Q: What does r2SCAN+U+rVV10 shifted to the HSE06 gap give for TlAgFe2Br8 (space group C2/m)?
A: The refractive index at 589 nm (at 31° from c) is 2.27, the refractive index at 589 nm (at 51° from a) is 2.35 and the refractive index at 589 nm (at 33° from b) is 2.36.

Q: What does r2SCAN+rVV10 shifted to the HSE06 gap give for C8H12CaN2O8 (space group P2_1/c)?
A: The refractive index at 589 nm (at 25° from a) is 1.60, the refractive index at 589 nm (along b) is 1.66 and the refractive index at 589 nm (at 51° from c) is 1.71.